1. rock-salt PrN (Fm-3m): PET-OMat corrected by r²SCAN average linear CTE (300–1200 K, MD with a DFT-corrected MLIP) 10.9 10⁻⁶/K, abs(mean αL) over 300–1200 K 10.9 10⁻⁶/K, thermal expansion anisotropy (max − min over the cell axes) from 300 K to 1200 K in MD with a DFT-corrected potential 0.0 10⁻⁶/K